Calculated properties

1. GeMg$_4$Si (P4/mmm, no. 123), valence-band holes: HSE06 + spin-orbit coupling highest power factor over relaxation time (300 K) 18 ×10¹⁰ W/(m K² s), highest power factor over relaxation time (600 K) 51 ×10¹⁰ W/(m K² s), highest power factor over relaxation time (900 K) 91 ×10¹⁰ W/(m K² s)
2. Ag$_2$NiO$_4$Pt (P2/m, no. 10), uniaxial [010] strain of +1.5%: HSE (remark: without LO-TO splitting) highest zone-center phonon frequency 732 cm⁻¹
3. Nb$_3$Si$_4$Ti$_3$ (Amm2, no. 38): r²SCAN formation energy -0.82 eV per atom
4. MnNi5 (Cmmm): r²SCAN largest atomic moment 3.53 μB, magnetisation 1.24 T, size of the spin polarisation at Fermi level 50 %, lead of parallel spins over the best other order 54 meV per magnetic atom
5. Cu$_9$NiPt$_2$ (P-3m1, no. 164), point defect $\mathrm{Pd_{Pt}}$, 1 out of 6: MACE-MPA-0 (machine-learned potential) substitution energy 0.12 eV
6. CaFrI$_3$ (P6$_3$/mmc, no. 194): r²SCAN+rVV10 shifted to the HSE06 gap refractive index at long wavelengths 1.87, electronic permittivity 3.50, refractive index at 589 nm 1.92, birefringence at long wavelengths 0.000, birefringence at 589 nm 0.000, Abbe number 25
7. Ba2Ru3O8 (C2/m): HSE calculated least direct gap 1.95 eV
8. Mg$_2$Rh$_4$Si$_3$ (Cmce, no. 64): r²SCAN permittivity at 633 nm (ε1) -2.3, permittivity at 633 nm (ε2) 15